- TlSH (#63): DFT-HSE06 calculated smallest direct gap 1.72 eV, bandgap calculated with spin–orbit coupling (SOC) 1.09 eV, calculated minimum vertical band gap in the presence of SOC 1.57 eV
- C$_{15}$H$_{12}$S$_{4}$ (#18): DFT-HSE06 calculated smallest direct gap 2.69 eV, bandgap calculated with spin–orbit coupling (SOC) 2.57 eV
- ordered Mg$_{0.8}$Zn$_{0.2}$O (#87): DFT-HSE06 calculated smallest direct gap 5.72 eV
- C10H14B2Cl4N2O4Pt (P-1): DFT-HSE06 calculated smallest direct gap 3.57 eV, bandgap calculated with spin–orbit coupling (SOC) 3.27 eV, calculated minimum vertical band gap in the presence of SOC 3.27 eV
- BiAlTeO6 (P312): DFT-HSE06 calculated smallest direct gap 4.01 eV, bandgap calculated with spin–orbit coupling (SOC) 3.19 eV, calculated minimum vertical band gap in the presence of SOC 3.23 eV
- K$_{2}$UPuSe$_{4}$ (#10): DFT-HSE06 calculated smallest direct gap 0.90 eV
- CsNiInCl$_{6}$ (#149): r²SCAN+U+rVV10 calculated smallest direct gap 3.91 eV
- RbCr$_{5}$O$_{8}$ (#12): DFT-HSE06 calculated smallest direct gap 4.37 eV